DFT results

Within r2SCAN+rVV10, K$_{2}$DyTmSe$_{4}$ (space group P2/m) is found to have an E(VB) − E(VB−1) of 0.00 eV. Within r2SCAN+rVV10, C$_{6}$H$_{10}$O$_{3}$ (space group P$\bar{1}$) is found to have an E(VB) − E(VB−1) of 0.64 eV. Within DFT (r2SCAN), AgCd$_{2}$AlS$_{4}$ (space group I$\bar{4}$2m) is found to have an E(VB) − E(VB−1) of 0.20 eV. Within r2SCAN+rVV10, Sr$_{6}$Bi$_{2}$PN (space group P2$_{1}$/c) is found to have an E(VB) − E(VB−1) of 0.00 eV. Within r2SCAN+rVV10, LiI (space group P6$_{3}$/mmc) is found to have an E(VB) − E(VB−1) of 0.00 eV. SrCa$_{2}$Te$_{3}$ (space group P$\bar{3}$m1) was studied in r2SCAN+rVV10, where its E(VB) − E(VB−1) equals 0.00 eV. NaBaNbSe$_{4}$ (space group P2$_{1}$/m) was studied in r2SCAN+rVV10, where its E(VB) − E(VB−1) equals 0.05 eV. Within DFT (r2SCAN), CaMgF$_{4}$ (space group P4/nbm) is found to have an E(VB) − E(VB−1) of 0.00 eV. Within DFT (r2SCAN), IrP$_{3}$O$_{9}$ (space group Cc) is found to have an E(VB) − E(VB−1) of 0.05 eV. Within r2SCAN+rVV10, Cs$_{3}$Sr$_{2}$Br$_{5}$Cl$_{2}$ (space group I4/mmm) is found to have an E(VB) − E(VB−1) of 0.00 eV. Within r2SCAN+rVV10, CsRb$_{2}$AlSb$_{2}$ (space group Ibam) is found to have an E(VB) − E(VB−1) of 0.15 eV. Within DFT (r2SCAN), buetschliite (K$_{2}$Ca(CO$_{3}$)$_{2}$) is found to have an E(VB) − E(VB−1) of 0.05 eV. C$_{15}$H$_{18}$BrNO$_{4}$S (space group P2$_{1}$) was studied in r2SCAN+rVV10, where its E(VB) − E(VB−1) equals 0.15 eV. Mg2SnO4 (space group P4122) was studied in DFT (r2SCAN), where its E(VB) − E(VB−1) equals 0.00 eV. Within DFT (r2SCAN), SnV2O7 (space group Pa-3) is found to have an E(VB) − E(VB−1) of 0.00 eV. Within DFT (r2SCAN), Engel's salt (KMgH$_{9}$C$_{2}$O$_{10}$) is found to have an E(VB) − E(VB−1) of 0.21 eV.